Hf3GaN2 (Immm) was studied in DFT (r2SCAN), where its cell volume (12 atoms) equals 170.3 Å³.